Computed values

Task: estimate the r²SCAN result for SrIr2Sn2 (I4/mmm, No. 139).
Answer: formation enthalpy -0.46 eV per atom

Q: What does r²SCAN give for BaMg2AuGe (I4mm, No. 107)?
A: The formation enthalpy is -0.62 eV per atom.

Task: estimate the HSE06 result for In18Mo2O30(SO6) (P-3, No. 147).
Answer: formation enthalpy -1.55 eV per atom

Q: What does PET-MAD-S 1.6 (machine-learned potential) give for RbLi2P (R-3m, No. 166)?
A: The formation enthalpy is -0.66 eV per atom.

Task: estimate the r²SCAN result for MnAu3 (Pmmn, No. 59).
Answer: formation enthalpy -0.23 eV per atom

Task: estimate the PET-OMat-S (machine-learned potential) result for NbIrCo2 (P4/mmm, No. 123).
Answer: formation enthalpy -0.31 eV per atom

Q: What does r²SCAN give for Ca2Ga7Ge (P-4m2, No. 115)?
A: The formation enthalpy is -0.37 eV per atom.

Task: estimate the r²SCAN+rVV10 result for ordered K1.5Li0.5Te (Ibam, No. 72).
Answer: formation enthalpy -1.18 eV per atom

Task: estimate the r²SCAN+rVV10 result for WZn3As4 (I-42m, No. 121).
Answer: formation enthalpy 0.04 eV per atom

Task: estimate the PET-OMAD-S (machine-learned potential) result for Cs3K3BrCl2I3 (Cm, No. 8).
Answer: formation enthalpy -1.77 eV per atom

Task: estimate the r²SCAN result for LaNiRhIn2 (P4/nmm, No. 129).
Answer: formation enthalpy -0.52 eV per atom

Task: estimate the HSE06 result for Al16Ti7MoO40 (Pmm2, No. 25).
Answer: formation enthalpy -3.08 eV per atom